First-principles data

r²SCAN+U run on KBaFeO3 in Cmce, no. 64 finished: nearest-neighbour Fe–O distance = 1.86 angstrom, nearest-neighbour Ba–O distance = 2.59 angstrom, nearest-neighbour K–O distance = 2.79 angstrom
r2SCAN run on Ti4Mn3Co in Pmmm, no. 47 finished: ρ_calc = 6.28 g/cm3
r2SCAN run on Ti3Mn2RuSi3 in Amm2, no. 38, (011) facet, top layer TiMnSi, then Ru finished: work function φ = 4.33 eV
r²SCAN with spin–orbit coupling run on Sr2MgWO6 in I4/m, electrons finished: Seebeck coefficient at 300 K and a carrier concentration of 1e+18 cm⁻³ = -683 μV K⁻¹, Seebeck coefficient at 300 K and a carrier concentration of 1e+19 cm⁻³ = -485 μV K⁻¹, Seebeck coefficient at 300 K and a carrier concentration of 1e+20 cm⁻³ = -292 μV K⁻¹, Seebeck coefficient at 300 K and a carrier concentration of 1e+21 cm⁻³ = -124 μV K⁻¹
r²SCAN+rVV10 run on SrCl2·2H2O in C2/c, no. 15 finished: u_rms(H) along a at 298 K = 0.209 angstrom, r.m.s. amplitude of vibration of hydrogen parallel to the b axis at 298 K = 0.198 angstrom, u_rms,∥c(H, 298 K) = 0.222 angstrom, u_rms(Cl) along a at 298 K = 0.182 angstrom, r.m.s. amplitude of vibration of chlorine parallel to the b axis at 298 K = 0.136 angstrom, u_rms,∥c(Cl, 298 K) = 0.122 angstrom
HSE06 with spin–orbit coupling run on CuAlOSe in P4/nmm, holes finished: Seebeck coefficient at 900 K and a carrier concentration of 1e+18 cm⁻³ = 64 μV K⁻¹, Seebeck coefficient at 900 K and a carrier concentration of 1e+19 cm⁻³ = 65 μV K⁻¹, Seebeck coefficient at 900 K and a carrier concentration of 1e+20 cm⁻³ = 73 μV K⁻¹, Seebeck coefficient at 900 K and a carrier concentration of 1e+21 cm⁻³ = 102 μV K⁻¹
r2SCAN run on Cu4IBr2Cl in I-42m, no. 121 finished: nearest-neighbour Cu–Cl distance = 2.33 angstrom, nearest-neighbour Cu–Br distance = 2.47 angstrom, nearest-neighbour Cu–I distance = 2.57 angstrom
LDA run on PdPtSi2 in P4mm, no. 99, under uniaxial strain of +1% in the [100] direction finished: average DOS within approximately ±0.2 eV of the Fermi level = 0.196 states/eV per atom, mean carrier speed at the Fermi energy = 7.246 10⁵ m/s
r²SCAN+rVV10 run on CsGe6Nb24Te24 in P2/m, no. 10 finished: elongation of the Wulff shape = 6.36, flatness of the minimum-surface-energy crystal shape = 1.13, fraction of the Wulff shape covered by the predominant {hkl} family = 38 %, average surface energy γ_avg of the Wulff particle = 0.24 J m-2, energy of formation for a particle 5 nanometres in size = -0.547 eV per atom, particle sphericity from the Wulff construction = 0.65
r2SCAN run on BaCa2YPt in P4/mmm, no. 123 finished: Ba atomic magnetic moment μ(Ba) = 0.09 Bohr magnetons, Y atomic magnetic moment μ(Y) = -0.03 Bohr magnetons, Pt atomic magnetic moment μ(Pt) = 0.04 Bohr magnetons
r2SCAN run on Ca2Re2O7 in Cmc21, no. 36 finished: largest atom-resolved magnetic moment = 0.84 Bohr magnetons, saturation magnetisation μ_0M_s = 0.00 T, FM stabilisation energy against the most favourable competing order = -98 meV per magnetic atom
HSE06 with spin–orbit coupling run on In0.25Al0.75As0.625P0.375/InP (substrate: InP(001)) finished: VBO (In0.25Al0.75As0.625P0.375 − InP) = 0.083 eV, calculated band gap Eg of In0.25Al0.75As0.625P0.375 = 1.646 eV, calculated band gap Eg of InP = 1.384 eV
r²SCAN+rVV10 shifted to the HSE06 gap run on AcMg3P3 in R-3, no. 148 finished: calculated optical absorption onset relative to Eg = 0.43 eV, direct absorption edge (α = 10 μm⁻¹) = 2.68 eV, optical absorption coefficient for vertical transitions at a wavelength of 589 nm = 0.00 per μm, ideal solar cell efficiency η (thickness L = 0.5 μm, direct absorption) = 11.2 %
r²SCAN+rVV10 with HSE06 band edges run on ThGe(100) (Fm-3m) contact on CaMg2Bi2(0001) (P-3m1) (remark: this method failed a lab check: a barrier's change between two metals on one substrate) finished: n-type Schottky barrier height = 0.898 eV
r²SCAN+rVV10 run on CaRhB in P4/nmm, no. 129 finished: D(EF) = 0.17 per eV per atom
r²SCAN with HSE06 band edges run on β-anhydrous magnesium sulfate, Tb-on-Mg substitution (TbMg), under the most favorable growth conditions for the defect finished: energy of formation for net charge +1 with the electron chemical potential at the VBM = -2.39 eV, energy of formation for net charge 0 with the electron chemical potential at the VBM = 3.51 eV, energy of formation for net charge -1 with the electron chemical potential at the VBM = 7.77 eV
r²SCAN+rVV10 with HSE06 band edges run on HgCdTe2(100) (P-4m2) [zincblende (110)] with a LaInO3(100) (Pnma) overlayer finished: VBO (LaInO3 − HgCdTe2) = -2.10 eV, CBO (LaInO3 − HgCdTe2) = 1.82 eV
r2SCAN run on ZnSiO3 in P212121 finished: ρ_calc = 3.69 g/cm3, cohesive energy per atom = 5.29 eV per atom; vs lab value: ZnSiO3 (amorphous): density 3.86 g/cm³ (glass)
r2SCAN run on Sc3NiIr2 in Cmmm, no. 65 finished: unscreened Drude plasma energy = 4.87 eV, unscreened plasma energy (minimum over polarisation directions) = 3.55 eV, lowest bulk plasmon energy = 12.88 eV, plasmonic quality factor −ε1/ε2 at 633 nm = 0.45, opaque-surface solar absorptance α_sol = 41 %, visible light transmittance of a 10 nm film = 44 %
HSE06 with spin–orbit coupling run on cubic double perovskite Rb2NaBiF6, hole transport (remark: The holes are so heavy that they may hop rather than move in bands, which the calculation assumes) finished: maximum S²σ/τ at 300 K = 19 ×10¹⁰ W/(m K² s), maximum S²σ/τ at 600 K = 22 ×10¹⁰ W/(m K² s), maximum S²σ/τ at 900 K = 21 ×10¹⁰ W/(m K² s)
r2SCAN run on La2MgIr5B2 in P4/mbm, no. 127 finished: principal EFG component Vzz at the La site = 31.9 ×10²¹ V/m², asymmetry parameter η of the La EFG tensor = 0.12, La quadrupolar coupling constant CQ (absolute value) = 159 MHz, highest NQR transition frequency for La = 34.0 MHz, principal EFG component Vzz at the Mg site = 0.54 ×10²¹ V/m², asymmetry parameter η of the Mg EFG tensor = 0.00
r²SCAN+U run on CoRh3O6 in C2, no. 5 finished: net magnetization = 0.20 μB per atom
r2SCAN run on beta-gallium sesquioxide finished: energy relative to the most stable decomposition products = -343 meV per atom
MACE-MPA-0 (machine-learned potential) run on TiNb2Mo3 in Cmm2, +3.6% biaxial strain in the (100) plane, other dimensions held finished: lowest zone-center optical phonon frequency (negative if imaginary) = 50.28 cm⁻¹